Calculated properties

According to DFT-r2SCAN, CsAg₂RhF₆ (cesium silver rhodium fluoride) (No. 148) (+1.6% uniaxial strain along [11-20]) has a static relative permittivity of 6.
According to DFT-r2SCAN, Ba3AuAl4 (Pmmn) has an elastic constant C44 of 0.7 GPa, an elastic constant C55 of 25.2 GPa and an elastic constant C66 of 15.4 GPa.
According to DFT-HSE06, B₂PSb (No. 26) has an atomic volume of 14 Å^3/atom.
According to optB88-vdW, Sb substituting for Te (site 3 of 4) in Nb2MoSe2Te4 (P3m1) (1 in 16) (remark: doubtful: the cells may differ in a second way, such as a distortion that only some of them made, so their differences needn't come from the stated change) has a near-Fermi-level density of states (DOS, window half-width ≈ 0.4 eV) of 0.622 states/eV per atom.
According to DFT-r2SCAN, the La-Ni-Al compound LaNiAl₆ (No. 123) has an elastic constant C11 of 180 GPa, an elastic constant C12 of 29.0 GPa, an elastic constant C13 of 58.4 GPa, an elastic constant C33 of 167 GPa, an elastic constant C44 of 66.2 GPa and an elastic constant C66 of 58.6 GPa.
At the DFT-r2SCAN level, BaSc(BO3)2 (C2/c) shows a depth of the other spin channel's band edge below the valence band maximum of 0.26 eV and an opposite-spin CBM relative to the overall CBM of 5.21 eV.
At the r2SCAN + SOC level, the Zr-Co compound Zr₂Co₃ (No. 64) shows a zirconium orbital moment m_orb for S ∥ c of -0.001 Bohr magnetons.
At the r2SCAN+rVV10 level, the (001) surface of KSn₂Cl₅ (potassium tin chloride) (No. 140) (half a plane of Sn₂Cl termination above 2 Cl) shows a perpendicular relaxation of the outermost tin atoms away from the slab's central plane of -0.17 angstrom and a perpendicular relaxation of the outermost chlorine atoms away from the slab's central plane of 0.62 angstrom.